Compound & Symmetry & Theory & Remark & SHG coefficient d31 [pm/V] \\
\hline
YBiV2O8 & I-4m2 & r²SCAN & signs depend on the cell's orientation & 2.79 \\
zinc tin phosphide & P-4m2, No. 115 & r²SCAN & signs depend on the cell's orientation & -92.4 \\